Within rSCAN, ordered TaSe₀.₇₅S₁.₂₅ [R3m] (remark: doubtful: it includes the strain energy of another functional's geometry) is found to have an energy relative to the Cm ordering with 58% unlike pairs of 2.382 meV atom⁻¹.